## P4/nmm LaOCl(001)/I4_1/amd ZrSiO4(110)
r²SCAN+rVV10 with HSE06 band edges results
valence band offset E_v(LaOCl) − E_v(ZrSiO4): 0.78 eV
conduction band offset E_c(LaOCl) − E_c(ZrSiO4): -0.11 eV

## Pmc21 InGaN2(100) [wurtzite (11-20)] on Fm-3m CaS(100)
r²SCAN+rVV10 with HSE06 band edges results
valence band offset E_v(InGaN2) − E_v(CaS): 0.75 eV
conduction band offset E_c(InGaN2) − E_c(CaS): -1.05 eV

## P6_3/mmc BN(0001)/Fm-3m MgO(100)
r²SCAN+rVV10 with HSE06 band edges results
valence band offset E_v(BN) − E_v(MgO): -0.22 eV
conduction band offset E_c(BN) − E_c(MgO): -1.40 eV

## R-3m Ge4As2Te7(0001) on P4/nmm LaOF(101)
r²SCAN+rVV10 with HSE06 band edges results
valence band offset E_v(Ge4As2Te7) − E_v(LaOF): 2.36 eV
conduction band offset E_c(Ge4As2Te7) − E_c(LaOF): -3.87 eV

## P-4m2 AlInP2(100) [zincblende (110)]/P-4m2 AlGaAs2(100) [zincblende (110)]
r²SCAN+rVV10 with HSE06 band edges results
remark: not checked against measurements
valence band offset E_v(AlInP2) − E_v(AlGaAs2): -0.43 eV
conduction band offset E_c(AlInP2) − E_c(AlGaAs2): 0.00 eV

## Fm-3m ZrO2(110)/F-43m BN(110)
r²SCAN+rVV10 with HSE06 band edges results
valence band offset E_v(ZrO2) − E_v(BN): -1.32 eV
conduction band offset E_c(ZrO2) − E_c(BN): -2.12 eV

## Fm-3m Na2Te(110)/Fm-3m SrO(100), coincidence cell 2
r²SCAN+rVV10 with HSE06 band edges results
valence band offset E_v(Na2Te) − E_v(SrO): 0.896 eV
conduction band offset E_c(Na2Te) − E_c(SrO): -1.16 eV

## Ia-3 In2O3(100)/Fm-3m PrN(100)
r²SCAN+rVV10 with HSE06 band edges results
remark: 4f levels left out
valence band offset E_v(In2O3) − E_v(PrN): -2.98 eV
conduction band offset E_c(In2O3) − E_c(PrN): -0.79 eV

## F-43m CuI(100)/F-43m CdS(100), coincidence cell 2
r²SCAN+rVV10 results
remark: not checked against measurements
valence band offset E_v(CuI) − E_v(CdS): 2.08 eV
conduction band offset E_c(CuI) − E_c(CdS): 2.10 eV

## P63/mmc MoTe2(0001) on Pnnm OsP2(010)
r²SCAN+rVV10 with HSE06 band edges results
valence band offset E_v(MoTe2) − E_v(OsP2): 0.67 eV
conduction band offset E_c(MoTe2) − E_c(OsP2): 0.50 eV

## F-43m CdSe(110) on I-42d ZnSnSb2(110)
HSE results
remark: not checked against measurements
valence band offset E_v(CdSe) − E_v(ZnSnSb2): -1.49 eV
conduction band offset E_c(CdSe) − E_c(ZnSnSb2): -0.46 eV

## P-3m1 La2O2S(0001)/F-43m GaAs(111)B
r²SCAN+rVV10 with HSE06 band edges results
valence band offset E_v(La2O2S) − E_v(GaAs): -1.80 eV
conduction band offset E_c(La2O2S) − E_c(GaAs): 0.978 eV

## Pa-3 MgTe2(100)/Fm-3m PbTe(100)
r²SCAN+rVV10 with HSE06 band edges results
valence band offset E_v(MgTe2) − E_v(PbTe): -0.654 eV
conduction band offset E_c(MgTe2) − E_c(PbTe): 0.703 eV

## C2/m As2Te3(001) on P-3m1 Ag2BaS2(0001)
r²SCAN+rVV10 with HSE06 band edges results
valence band offset E_v(As2Te3) − E_v(Ag2BaS2): 0.548 eV
conduction band offset E_c(As2Te3) − E_c(Ag2BaS2): -0.773 eV

## Pnnm OsP2(010)/I-42d CuGaSe2(103), coincidence cell 2
r²SCAN+rVV10 with HSE06 band edges results
valence band offset E_v(OsP2) − E_v(CuGaSe2): -0.583 eV
conduction band offset E_c(OsP2) − E_c(CuGaSe2): -0.570 eV

## P-3m1 CaMg2Sb2(0001)/Fd-3m Si(110), coincidence cell 3
r²SCAN+rVV10 with HSE06 band edges results
valence band offset E_v(CaMg2Sb2) − E_v(Si): 0.194 eV
conduction band offset E_c(CaMg2Sb2) − E_c(Si): 0.253 eV

## P3121 Te(10-10) on Pnnm OsSb2(010)
r²SCAN+rVV10 with HSE06 band edges results
valence band offset E_v(Te) − E_v(OsSb2): 0.633 eV
conduction band offset E_c(Te) − E_c(OsSb2): 0.160 eV

## P-43m Cu3VS4(110)/F-43m ZnTe(110)
r²SCAN+rVV10 with HSE06 band edges results
valence band offset E_v(Cu3VS4) − E_v(ZnTe): -0.28 eV
conduction band offset E_c(Cu3VS4) − E_c(ZnTe): -0.31 eV

## P2_1/m HfS3(001)/R-3m GeSb2Te4(0001)
r²SCAN+rVV10 with HSE06 band edges results
valence band offset E_v(HfS3) − E_v(GeSb2Te4): -2.04 eV

## Fm-3m BaS(100)/R-3m NaRhO2(10-14)
r²SCAN+rVV10 with HSE06 band edges results
valence band offset E_v(BaS) − E_v(NaRhO2): -0.529 eV
conduction band offset E_c(BaS) − E_c(NaRhO2): -0.711 eV

## Ia-3 Mg3P2(110)/F-43m InP(110)
r²SCAN+rVV10 with HSE06 band edges results
valence band offset E_v(Mg3P2) − E_v(InP): -0.48 eV
conduction band offset E_c(Mg3P2) − E_c(InP): 0.37 eV

## F-43m BN(110)/P2_1/c As2Se3(010)
r²SCAN+rVV10 with HSE06 band edges results
valence band offset E_v(BN) − E_v(As2Se3): -1.96 eV
conduction band offset E_c(BN) − E_c(As2Se3): 1.87 eV

## I4/mmm Ca2ZnN2(001) on Pnma GeS(001)
r²SCAN+rVV10 with HSE06 band edges results
valence band offset E_v(Ca2ZnN2) − E_v(GeS): 0.12 eV
conduction band offset E_c(Ca2ZnN2) − E_c(GeS): 0.03 eV

## Pnna SnWO4(100)/I-42m Zr3GeO8(101)
r²SCAN+rVV10 with HSE06 band edges results
valence band offset E_v(SnWO4) − E_v(Zr3GeO8): 2.11 eV
conduction band offset E_c(SnWO4) − E_c(Zr3GeO8): -1.83 eV

## R3m BaTiO3(11-20) on I-42d CuBSe2(101)
r²SCAN+rVV10 with HSE06 band edges results
valence band offset E_v(BaTiO3) − E_v(CuBSe2): -3.07 eV
conduction band offset E_c(BaTiO3) − E_c(CuBSe2): -1.74 eV

## Pnma GeSe(001)/Cmce Bi2TeO6(010)
r²SCAN+rVV10 with HSE06 band edges results
valence band offset E_v(GeSe) − E_v(Bi2TeO6): 2.31 eV
conduction band offset E_c(GeSe) − E_c(Bi2TeO6): 0.68 eV

## F-43m AlAs(110)/Pmc2_1 ScAlN2(110) [wurtzite (10-10)]
r²SCAN+rVV10 with HSE06 band edges results
valence band offset E_v(AlAs) − E_v(ScAlN2): 1.48 eV
conduction band offset E_c(AlAs) − E_c(ScAlN2): -0.748 eV

## Pm-3m PbTiO3(100)/P4/nmm CaHCl(001)
r²SCAN+rVV10 with HSE06 band edges results
valence band offset E_v(PbTiO3) − E_v(CaHCl): 1.53 eV
conduction band offset E_c(PbTiO3) − E_c(CaHCl): -0.681 eV

## P-4m2 Ga2AsP(100) [zincblende (110)]/Pm-3m Ca3PN(110)
r²SCAN+rVV10 with HSE06 band edges results
valence band offset E_v(Ga2AsP) − E_v(Ca3PN): -1.04 eV
conduction band offset E_c(Ga2AsP) − E_c(Ca3PN): -0.90 eV

## P-4m2 AlGaAs2(112) [zincblende (110)]/P-4m2 Ga2AsP(112) [zincblende (110)], coincidence cell 3
HSE results
remark: not checked against measurements
valence band offset E_v(AlGaAs2) − E_v(Ga2AsP): -0.02 eV
conduction band offset E_c(AlGaAs2) − E_c(Ga2AsP): -0.02 eV

## Fm-3m HgF2(111) on P-3m1 SnSe2(0001)
r²SCAN+rVV10 with HSE06 band edges results
valence band offset E_v(HgF2) − E_v(SnSe2): -1.64 eV
conduction band offset E_c(HgF2) − E_c(SnSe2): -0.426 eV

## R-3m Ba3Nb2O8(0001) on Fd-3m ZnGa2O4(111)
r²SCAN+rVV10 with HSE06 band edges results
valence band offset E_v(Ba3Nb2O8) − E_v(ZnGa2O4): -1.27 eV
conduction band offset E_c(Ba3Nb2O8) − E_c(ZnGa2O4): 0.50 eV